Simulation summary

r2SCAN+rVV10 run on BaTe₃(101)/rhombohedral Al₂O₃(0001) interface finished: separation work = 0.921 J/m2, shortest interfacial contact distance = 2.64 Å, interface dipole potential = -0.331 eV